Simulation summary

We ran DFT (r2SCAN) on the Co3FeS4(111) surface (P-43m) (outermost layer Fe, subsurface 4 S) and found that its WF is 4.70 eV.
We ran r2SCAN with HSE06 band edges on a boron-on-nitrogen antisite defect in Mg8B5N10I (Imma) (crystallographic position 16j, x/a = 0.14, y/b = 0.12, z/c = 0.1) (remark: further charges may be stable) and found that its (0/-) charge transition level above the VBM is 2.92 eV and its (0/-) charge transition level below the CBM is 1.02 eV.
We ran DFT (r2SCAN) on Mg5CuAg6 (Immm) and found that its volume per atom is 17.4 Å³ per atom.
When CrSbO4 (I4_1md) is calculated with r2SCAN+U, the energy separation to the next valence band of the same spin is 0.31 eV.